HSE06 predicts that MgZn2TeO6 [C2/c] has a computed minimum direct energy gap of 3.91 eV, a computed band gap with SOC of 3.85 eV and a computed direct band gap with SOC of 3.91 eV.